Crystal, Space group, Theory, ε1 at 633 nm, Imaginary dielectric function ε2(633 nm)
NaBa2Ag2, P4/mbm, r2SCAN, -5.1, 6.8